Simulation summary

According to r²SCAN, Sr2MgIn (Cmcm) has an average Bader charge of Sr of 1.21 e, an average Bader charge of Mg of 0.45 e and an average Bader charge of In of -2.86 e.
According to r2SCAN+SOC, electrons in the conduction band of rhombohedral MgBiO3 (R3) (remark: The undoped crystal's own electrons and holes change the coefficient by 10 μV/K or more up to 10¹⁸ per cm³ at 900 K, and the second set's often at heavier doping and lower temperature too. Those values hang on the gap, and on giving electrons and holes the same relaxation time. r2SCAN usually makes a gap too narrow. HSE06 gives these bands a gap of 1.97 eV) has a thermopower at room temperature for a doping level of 1e+18 cm⁻³ of -539 μV/K, a thermopower at room temperature for a doping level of 1e+19 cm⁻³ of -342 μV/K, a thermopower at room temperature for a doping level of 1e+20 cm⁻³ of -160 μV/K and a thermopower at room temperature for a doping level of 1e+21 cm⁻³ of -48 μV/K.
In experiments on TiO2 (anatase, I41/amd), the refractive index is 2.52 (powder, pigment). In experiments on TiO2 (rutile, P42/mnm), the exciton binding energy is 6 meV. According to G0W0+BSE, baddeleyite TiO2 has a binding energy of the lowest Q = 0 exciton of 0.369 eV, an energy of the first bright exciton of 3.478 eV and a refractive index n at 589 nm with electron-hole interaction of 2.694.
According to MACE-MPA-0+D3(BJ) (machine-learned potential), monoclinic InTlK2O4 (P2/m) has a heat of formation of -1.6 eV/atom.
At the r²SCAN level, hexagonal Pt3Mg2Ca3 (P6_3/mcm) shows an absorption cross section per unit volume of a small sphere in water from 400 to 700 nm of 27 μm²/μm³ and an absorption cross section per unit volume of a small sphere in water from 700 to 1350 nm of 5.1 μm²/μm³.
According to r²SCAN, tetragonal AlRh5Zr2B2 (P4/mbm) has an imaginary part of the interband dielectric function at 0.5 eV of 26, an imaginary part of the interband dielectric function at 0.75 eV of 28, an imaginary part of the interband dielectric function at 1 eV of 22, an imaginary part of the interband dielectric function at 1.25 eV of 22, an imaginary part of the interband dielectric function at 1.5 eV of 26 and an imaginary part of the interband dielectric function at 2 eV of 21.
According to r2SCAN+SOC, Bi at the Mo position (Bi_Mo) (site 3 of 3) in monoclinic Mo3WS2Te6 (Pm) (1/6 substitution) (remark: doubtful: it includes the strain energy of another functional's geometry) has a substitution energy of 2.6 eV.
At the HSE06 level, the vacancy-Ta pair (V_S–Ta_W) in 2H-WS2 (remark: shallow levels aren't counted) shows a lowest-energy charge state throughout the bandgap of -1 e.